Simulation summary

Crystal & Symmetry & Theory & Remark & Result \\
\hline
Ti3Ag & Pm-3n & HISS & - & conventional cell volume 133.0 Å³; number of atoms in the cell 8 \\
Ge1 Si7 & P$\bar{4}$m2 & SevenNet-0 (machine-learned potential) & - & conventional cell volume 166.1 Å³; number of formula units Z 1; volume per atom 20.76 Å³ \\
hexagonal diamond Si & - & spline MEAM (force field) & - & conventional cell volume 80.28 Å³; number of atoms in the cell 4 \\
Cd2OS & Cm & r2SCAN+D3(BJ) & - & conventional cell volume 316.0 Å³; number of formula units Z 4; volume per atom 19.75 Å³ \\
C & R$\bar{3}$m & rVV10 & - & conventional cell volume (hexagonal axes) 109.0 Å³; number of atoms in the cell 12; volume per atom 9.084 Å³ \\
Na15Ba12PtAs16 & Cm & r2SCAN+rVV10 & - & conventional cell volume (88 atoms) 2408 Å³ \\
Fe4 Pd1 Ru1 & Cmme & GGA-PBE & - & conventional cell volume 311.6 Å³; number of formula units Z 4 \\
Ga2 S1 Sb2 Se2 Te3 & Cm & rev-vdW-DF2 & - & conventional cell volume 543.6 Å³; number of formula units Z 2; volume per atom 27.18 Å³ \\
In1 Mg1 N2 Ti4 & P$\bar{6}$m2 & r²SCAN & - & conventional cell volume (8 atoms) 115.9 Å³ \\
Ag2 Ba3 Cu1 O6 & C2/m & GGA-PBEsol & - & conventional cell volume (Z = 2) 378.3 Å³ \\
Ga3ScO6 & R-3 & GGA-PBEsol & - & conventional cell volume (hexagonal axes, 60 atoms) 611.6 Å³; volume per atom 10.19 Å³ \\
ordered Al$_{0.25}$Ga$_{0.75}$N & P$\bar{4}$3m & GGA-PBE & - & conventional cell volume 92.61 Å³; number of atoms in the cell 8 \\
Co1 Mg1 Te3 & P2$_1$ & r2SCAN+rVV10 & - & conventional cell volume (80 atoms) 1922 Å³ \\
bixbyite Al$_2$O$_3$ & - & GGA-PBEsol & - & conventional cell volume 707.5 Å³; number of formula units Z 16 \\
Al2 Ge4 La2 Sr1 & Cm & r²SCAN & - & conventional cell volume (18 atoms) 423.2 Å³ \\
Co1 Cu2 V1 Zr2 & C2/m & r²SCAN & - & conventional cell volume 178.8 Å³; number of atoms in the cell 12 \\
Ge2BiSbTe4Se & Cm & SevenNet-0 (machine-learned potential) & - & conventional cell volume 586.2 Å³; number of formula units Z 2 \\
As7 Cd4 Ce1 Li1 Mg1 Sr3 & R3m & GGA-PBEsol & - & conventional cell volume (hexagonal axes) 1258 Å³; number of formula units Z 3 \\
Ta5 W3 & R32 & EAM (force field) & - & conventional cell volume (hexagonal axes) 418.8 Å³; number of formula units Z 3 \\
S5 Sr1 Y4 & R$\bar{3}$m & PET-OMat-S (machine-learned potential) & - & conventional cell volume (hexagonal axes) 666.2 Å³; number of formula units Z 3 \\
Ba4 Fe5 Ga3 O16 & P1 & HSE & - & conventional cell volume 435.4 Å³; number of atoms in the cell 28; volume per atom 15.55 Å³ \\
Cr2 F1 Na3 O4 & R3m & GGA-PBE & - & conventional cell volume (hexagonal axes, Z = 3) 322.8 Å³ \\
Mo3 N2 Ti1 & Imm2 & GGA-PBEsol & - & conventional cell volume 140.0 Å³; number of atoms in the cell 12; volume per atom 11.66 Å³ \\
TaW2Si6 & Fmmm & GGA-PBE & - & conventional cell volume 506.0 Å³; number of formula units Z 4 \\
Al2 Ga1 In1 N4 & I$\bar{4}$ & GGA-PBEsol & - & conventional cell volume 188.6 Å³; number of formula units Z 2; volume per atom 11.79 Å³ \\
CsIO3 & R3m & r²SCAN & - & conventional cell volume (hexagonal axes, 15 atoms) 309.3 Å³ \\
ordered Hf$_{0.2}$Zr$_{0.8}$C & I4/m & r²SCAN & - & conventional cell volume (20 atoms) 259.2 Å³ \\
BaCu4S3 & Pnma & r²SCAN & - & conventional cell volume 584.3 Å³; number of atoms in the cell 32 \\
Co6 Ta1 W3 & P1 & PET-OMat-S (machine-learned potential) & - & conventional cell volume 128.2 Å³; number of atoms in the cell 10 \\
Mo1 Nb2 Ti1 & Fm$\bar{3}$m & optB86b-vdW & - & conventional cell volume 267.7 Å³; number of formula units Z 4; volume per atom 16.73 Å³ \\
ordered ZnS$_{0.8}$Te$_{0.2}$ & I$\bar{4}$m2 & GGA-PBE & - & conventional cell volume 437.7 Å³; number of atoms in the cell 20 \\
Mn3 O8 S1 & P2 & GGA-PBEsol & not the ground state & conventional cell volume 106.2 Å³; number of formula units Z 1; volume per atom 8.854 Å³ \\